{"compound": "orthorhombic Cl3 Cs1", "space_group": "Pnma", "method": "hybrid DFT (HSE06)", "cell volume (Z = 4) [Å³]": 585.6}
{"compound": "trigonal Cd4 Hg2 Se5 Te1", "space_group": "P3m1", "method": "DFT (r2SCAN)", "cell volume [Å³]": 362.3, "number of atoms in the cell": 12}
{"compound": "trigonal C2 N4 V3 Zr3", "space_group": "P3m1", "method": "DFT-PBEsol", "cell volume [Å³]": 123.7, "number of atoms in the cell": 12}
{"compound": "tetragonal Ge2 Sc1 Zn1", "space_group": "I4/mmm", "method": "DFT (r2SCAN)", "cell volume (16 atoms) [Å³]": 275.8}
{"compound": "2H-SnS2", "space_group": "P-3m1", "method": "HSE06+D3", "cell volume (Z = 1) [Å³]": 70.08}
{"compound": "rhombohedral Ca1 O6 Sc2 Ti1", "space_group": "R3", "method": "DFT (r2SCAN)", "cell volume (hexagonal axes, 30 atoms) [Å³]": 355.4, "volume per atom [Å³]": 11.85}
{"compound": "monoclinic As2 Se2 Te1", "space_group": "C2/m", "method": "rev-vdW-DF2", "cell volume (20 atoms) [Å³]": 513.2, "volume per atom [Å³]": 25.66}
{"compound": "CaWO4", "space_group": "I41/a", "method": "PET-MAD-S 1.6 (machine-learned potential)", "cell volume [Å³]": 312.8, "number of formula units Z": 4}
{"compound": "rhombohedral C1 Na1 O1 P1", "space_group": "R3m", "method": "SevenNet-0 (machine-learned potential)", "cell volume (hexagonal axes, 12 atoms) [Å³]": 271.8, "volume per atom [Å³]": 22.65}
{"compound": "rhombohedral Ag1 Sc1 Se2", "space_group": "R3m", "method": "DFT-PBE", "cell volume (hexagonal axes, Z = 3) [Å³]": 290.2}
{"compound": "monoclinic Al2 Co1 Se4", "space_group": "P2_1/m", "method": "r²SCAN+rVV10", "cell volume [Å³]": 316.0, "number of formula units Z": 2}
{"compound": "WC-type MoN", "space_group": "P-6m2", "method": "r²SCAN+D3(BJ)", "cell volume (Z = 1) [Å³]": 19.95, "volume per atom [Å³]": 9.974}
{"compound": "ZrSiC2", "space_group": "Cm", "method": "DFT-PBEsol", "cell volume [Å³]": 193.9, "number of formula units Z": 4}
{"compound": "orthorhombic Ba1 Cu4 Si2", "space_group": "Cmmm", "method": "DFT (r2SCAN)", "cell volume [Å³]": 250.6, "number of atoms in the cell": 14}
{"compound": "β-O", "method": "DFT (LDA)", "remark": "doubtful: the pseudopotential, basis or grid may have caused an error", "cell volume (hexagonal axes) [Å³]": 88.86, "number of atoms in the cell": 6}
{"compound": "scheelite-type ZrGeO4", "method": "DFT-PBE", "cell volume [Å³]": 257.7, "number of formula units Z": 4}